{"compound": "TmRhIn", "space_group": "P-62m", "method": "DFT-r2SCAN", "average Bader volume per Tm atom [Å³]": 15.7, "average Bader volume per Rh atom [Å³]": 24.3, "average Bader volume per In atom [Å³]": 21.2}
{"compound": "Pt5Zn", "space_group": "C2/m", "method": "DFT-r2SCAN", "average Bader volume per Pt atom [Å³]": 16.0, "average Bader volume per Zn atom [Å³]": 10.0}
{"compound": "MgFeBr4", "space_group": "C2/m", "method": "r2SCAN+U+rVV10", "average Bader volume per Mg atom [Å³]": 5.8, "average Bader volume per Fe atom [Å³]": 11.8, "average Bader volume per Br atom [Å³]": 34.6}
{"compound": "H3PO4", "space_group": "P2_1/c", "method": "r2SCAN+rVV10", "average Bader volume per H atom [Å³]": 1.4, "average Bader volume per P atom [Å³]": 2.8, "average Bader volume per O atom [Å³]": 17.1}
{"compound": "Ag5Zn2Ga2", "space_group": "P-1", "method": "DFT-r2SCAN", "average Bader volume per Ag atom [Å³]": 17.6, "average Bader volume per Zn atom [Å³]": 13.9, "average Bader volume per Ga atom [Å³]": 16.0}
{"compound": "W3Se4S2", "space_group": "P-6m2", "method": "r2SCAN+rVV10", "average Bader volume per W atom [Å³]": 13.7, "average Bader volume per Se atom [Å³]": 24.7, "average Bader volume per S atom [Å³]": 21.7}
{"compound": "Rb2KAlH6", "space_group": "Fm-3m", "method": "DFT-r2SCAN", "average Bader volume per Rb atom [Å³]": 27.5, "average Bader volume per K atom [Å³]": 20.3, "average Bader volume per Al atom [Å³]": 4.7, "average Bader volume per H atom [Å³]": 13.3}
{"compound": "Mg6RhPd2", "space_group": "P-3m1", "method": "DFT-r2SCAN", "average Bader volume per Mg atom [Å³]": 6.8, "average Bader volume per Rh atom [Å³]": 30.3, "average Bader volume per Pd atom [Å³]": 41.5}
{"compound": "CuZnW2O8", "space_group": "P1", "method": "r2SCAN+U", "average Bader volume per Cu atom [Å³]": 9.1, "average Bader volume per Zn atom [Å³]": 8.8, "average Bader volume per W atom [Å³]": 8.8, "average Bader volume per O atom [Å³]": 12.1}
{"compound": "Mg3In", "space_group": "Pmmm", "method": "DFT-r2SCAN", "average Bader volume per Mg atom [Å³]": 14.8, "average Bader volume per In atom [Å³]": 45.8}
{"compound": "Na6Mg(SO4)4", "space_group": "P21/c", "method": "DFT-r2SCAN", "average Bader volume per Na atom [Å³]": 8.5, "average Bader volume per Mg atom [Å³]": 4.7, "average Bader volume per S atom [Å³]": 3.5, "average Bader volume per O atom [Å³]": 16.4}
{"compound": "CaLaGaGe", "space_group": "Amm2", "method": "DFT-r2SCAN", "average Bader volume per Ca atom [Å³]": 15.6, "average Bader volume per La atom [Å³]": 26.3, "average Bader volume per Ga atom [Å³]": 31.7, "average Bader volume per Ge atom [Å³]": 32.4}